First-principles data

r2SCAN+rVV10 gives La3GaN (Pm-3m) a ΔH_f of -0.98 eV atom⁻¹. r2SCAN predicts that Al2UO6 (C2/m) has an average Bader charge of Al of 2.60 e, an average Bader charge of U of 3.04 e and an average Bader charge of O of -1.37 e. r2SCAN predicts that Y3AuN (Cmcm) has a G-modulus of 41.9 GPa, an elastic modulus of 109 GPa, a Poisson's ratio (μ) of 0.30, a crystal density of 7.38 g cm⁻³, an inverse volume compressibility of 93.1 GPa and a universal elastic anisotropy index of 0.25. r2SCAN+rVV10 predicts that Cs2PtS2 (Immm) has a ΔH_f of -1.12 eV atom⁻¹. r2SCAN+rVV10 gives BaYb2I6 (P-31m) a mean Bader atomic volume of barium of 30.1 Å^3, a mean Bader atomic volume of ytterbium of 18.1 Å^3 and a mean Bader atomic volume of iodine of 54.4 Å^3. PBEsol gives BeCuAgGeSe4 (I-4) a polycrystalline shear modulus in the Voigt-Reuss-Hill approximation of 24.62 GPa, a Young's modulus E in the Hill approximation of 65.80 GPa, a highest Gamma-point phonon wavenumber of the calculated cell of 485.9 cm-1, an enthalpy of mixing ΔH_mix from the I-42m end members BeCu2GeSe4 and BeAg2GeSe4 of 10.65 meV atom⁻¹, a Poisson's ratio (Hill) of 0.336 and a longitudinal sound velocity v_l (polycrystalline) of 4.239 km/s. r2SCAN+rVV10 predicts that AgHgCl4 (P21/c) (at 300 K) has a 3rd-order/2nd-order force ratio in percent for thermal displacements with classical statistics of 24, a 4ph percentage of the scattering rate of heat-carrying modes of 22 and a coherence contribution to lattice thermal conductivity in percent of 13. r2SCAN+U gives Yb2CuPo2O6(SO4)2 (P-1) a magnetization M of 0.00 μB per atom. r2SCAN predicts that Sr2Ni3Ge5 (Ibam) has an electric field gradient (EFG) V_zz at strontium nuclei of 1.64 ×10²¹ V/m², an asymmetry parameter of the electric field gradient at Sr of 0.32, an absolute value of eQV_zz/h at the strontium nucleus of 12.1 MHz and a frequency of the uppermost Sr NQR line of 2.00 MHz. r2SCAN+rVV10 predicts that Na2MnTeO6 (P-31c) has a bulk elastic modulus of 100 GPa. LDA gives LiZnPtSn (F-43m) a bulk elastic modulus of 118 GPa. r2SCAN gives the neutral V(O) defect in rhombohedral perovskite HgTiO3 (R-3c) (O-rich limit) an E_f of 2.67 eV. HSE06 gives Cu2ZnCl4 (I-42m) a calculated electronic band gap of 3.18 eV. r2SCAN predicts that YMgAu2Al2 (P-3m1) has a real part of the dielectric function at 633 nm of -4.8 and an imaginary dielectric function ε_2(633 nm) of 9.6. PET-MAD-S 1.6 (machine-learned potential) predicts that BaZnGa2Cd (I-4m2) (remark: without LO-TO splitting) has a highest optical phonon frequency at Γ of 173 cm-1. r2SCAN+rVV10 with HSE06 band edges predicts that the N(Se) defect in La3CuSnSe7 (P6_3) (Wyckoff position 2b at (1/3, 2/3, 0.19)) (remark: further charges may be stable) has a (-1/0) acceptor level above the valence band of 0.58 eV and a (-1/0) acceptor level below the conduction band of 1.60 eV.